First-principles data

orthorhombic LaAtBr (space group Cmcm)
functional: r2SCAN+rVV10
states at the Fermi level: 0.34 per eV per atom

hexagonal Gd<sub>3</sub>Ni<sub>7</sub>B<sub>2</sub>(10-12) slab (space group P6<sub>3</sub>/mmc)
functional: r²SCAN
work function: 3.49 eV

tetragonal AgInTe<sub>2</sub> (silver indium telluride) (space group P-4m2)
functional: r2SCAN+rVV10
bulk modulus: 45 GPa
observed: AgInTe2 (chalcopyrite, I-42d): bulk modulus 29.6 GPa

trigonal CaLaPt<sub>2</sub>P<sub>2</sub> (space group P-3m1)
functional: r²SCAN
ratio of the second-greatest to the greatest of the three principal plasma energies: 1
share of sunlight that a flat surface absorbs: 51 %
transmittance of daylight through a film 10 nm thick: 49 %
plasmonic quality −ε1/ε2 at 633 nm: 0.00
reflectance at 633 nm: 44 %
contrast of the reflectance between polarisations at 633 nm: 21 points